Simulation summary

Crystal	Space group	Method	Remark	Result	experiment
bismuth gallium oxide (BiGaO₃)	Pnma	r2SCAN+D3(BJ)	-	hole effective mass (harmonic mean over directions) 1.227 m0	-
Nb3Fe8Pt	P3m1	r2SCAN	-	plasma frequency 2.17 eV; Fermi velocity vF (rms) 1.52 ×10⁵ m/s; interconnect figure of merit ρλ 17.6 ×10⁻¹⁶ Ω m²; smallest intraband plasma frequency 2.00 eV; largest intraband plasma frequency 2.25 eV; product of resistivity and electron mean free path along the most favourable axis 16.4 ×10⁻¹⁶ Ω m²	-
cesium copper selenide (CsCuSe₄)	P2₁2₁2₁	HSE06	-	calculated smallest direct band-gap energy Eg,dir 1.99 eV; calculated energy gap including spin-orbit interaction 1.90 eV	-
hcp Ru	P63/mmc	r2SCAN	-	a-axis CTE at 300 K 6.0 10⁻⁶/K; thermal expansion coefficient along the b axis at 300 K 6.0 10⁻⁶/K; coefficient of thermal expansion (CTE) in the c direction at 300 K 6.6 10⁻⁶/K	linear thermal expansion coefficient 6.7 10⁻⁶/K (hcp, in the basal plane, 300 K), linear thermal expansion coefficient 8.8 10⁻⁶/K (hexagonal, along c, 323 K)
Sc₃Mg₃Pd₂Pt intermetallic	P-62m	r2SCAN	metallic, and in good metals electrons carry most of the heat	K/G 3.92; longitudinal sound velocity 4.53 km/s; transverse acoustic velocity 1.98 km/s; vm 2.23 km/s; TD 248 K; lower limit of lattice thermal conductivity 0.66 W m⁻¹ K⁻¹	-
Eu₂Pb intermetallic	Pnma	r2SCAN	metallic, and in good metals electrons carry most of the heat	K/G 1.58; longitudinal sound velocity 2.34 km/s; transverse acoustic velocity 1.37 km/s; vm 1.52 km/s; TD 139 K; lower limit of lattice thermal conductivity 0.27 W m⁻¹ K⁻¹	-
WTi₂S₅Te	P3m1	HSEsol	-	max. atomic spin moment ms 0.442 Bohr magnetons	-
chalcopyrite AgAlSe₂	I-42d	r2SCAN	-	lowest Γ-point phonon frequency excluding acoustic modes (imaginary reported as negative) 27.74 cm⁻¹; ε∞ (isotropic average) 6.099; κl,avg (300 K) 0.931 W m⁻¹ K⁻¹; basal-plane (⊥ c) lattice thermal conductivity at T = 300 K 0.998 W m⁻¹ K⁻¹; κL,c(300 K) 0.798 W m⁻¹ K⁻¹; average κL at 300 K (isotopically pure) 0.935 W m⁻¹ K⁻¹	-